Within r2SCAN, Mg1 Rb2 Sn1 in Cmcm is found to have an energy above the ground-state hull of 0.0 meV/atom, a cohesive energy of 1.85 eV atom⁻¹, a mass density of 3.01 g cm⁻³ and a spin-orbit-corrected formation energy per atom of -0.234 eV atom⁻¹.

Within r2SCAN, the (111) surface of Sc6In2O in Fm-3m (ending in Sc3In over Sc3In) is found to have a vacuum work function of 3.63 eV.

ZrRhIrIn in F-43m was studied in r2SCAN, where its formation energy from the elements equals -0.76 eV atom⁻¹.

SnGeO3 in R-3 was studied in r2SCAN, where its Ge 4p electron count per atom (filled states) equals 1.0, its normalized first moment of the occupied Ge 4p projected density of states about the VBM equals -5.85 eV, its O 2p electron count per atom (filled states) equals 5.0 and its normalized first moment of the occupied O 2p projected density of states about the VBM equals -4.27 eV.

Within r2SCAN, Al1 Cr2 in P-3m1 is found to have an Al NQCC (absolute value) of 4.87 MHz and a highest-frequency Al NQR line of 1.46 MHz.

Conduction-band electrons in B2 K2 O6 Zr1 in R-3m was studied in r²SCAN+SOC, where its maximum power factor divided by relaxation time at 300 K equals 4.5 ×10¹⁰ W/(m K² s), its maximum power factor divided by relaxation time at 600 K equals 12 ×10¹⁰ W/(m K² s) and its maximum power factor divided by relaxation time at 900 K equals 19 ×10¹⁰ W/(m K² s).

Cu1 V1 in P21/m was studied in r2SCAN, where its d(log moment)/d(log volume) equals 2.39 and its B equals 150 GPa.

ZrFeIrAl in F-43m was studied in r2SCAN, where its c_V(298 K) equals 0.247 J/(g K).

Within HSE06, Mn1 O3 Zn2 in P-3m1 is found to have a magnetic moment per atom of 0.83 μB/atom.

cubic Al(110)/cubic Ta3Al2C(110) was studied in r²SCAN+rVV10, where its interface separation energy equals 3.30 J/m², its shortest film–substrate distance equals 2.59 Å and its CPD equals 0.201 eV.

C22H20Mn2N4O12P2 in P-1 was studied in r²SCAN+rVV10, where its C 2p electron count per atom (filled states) equals 2.5, its normalized first moment of the occupied C 2p projected density of states about the VBM equals -6.18 eV, its P 3p electron count per atom (filled states) equals 1.1, its normalized first moment of the occupied P 3p projected density of states about the VBM equals -7.42 eV, its O 2p electron count per atom (filled states) equals 4.9 and its normalized first moment of the occupied O 2p projected density of states about the VBM equals -5.11 eV.

Ir1 P1 S1 in P213 (T = 600 K) was studied in r2SCAN, where its 50% quantile of the κ_L-weighted phonon frequency distribution for a 100 nm grain size equals 104 1/cm and its 90% quantile of the κ_L-weighted phonon frequency distribution for a 100 nm grain size equals 171 1/cm.

Pd6 Pt1 Rh1 in P4/mmm was studied in r2SCAN, where its average spin moment per Rh atom including induced moments equals 1.27 μ_B and its average spin moment per Pt atom including induced moments equals 0.32 μ_B.

Within HSE06, C12H18N4Se2 in C2/c is found to have a theoretical minimum direct energy gap of 4.19 eV and a theoretical E_g^SOC of 3.91 eV.

Within r²SCAN+U shifted to the HSE06 gap, Ni1 O24 P6 Sb3 in R3 is found to have a n(0) of 1.70, a high-frequency dielectric constant of 2.89, a refractive index n (λ = 589 nm) of 1.77, an optical anisotropy Δn in the long-wavelength limit of 0.019, a birefringence at 589 nm of 0.039 and a direct-transition absorption onset at α = 1 × 10⁴ cm⁻¹ of 2.51 eV.

Pb3 S5 Se1 Sn3 in Cm (+0.75% biaxial strain parallel to (100)) was studied in PBEsol (remark: without LO-TO splitting), where its top zone-centre optical mode equals 223 1/cm.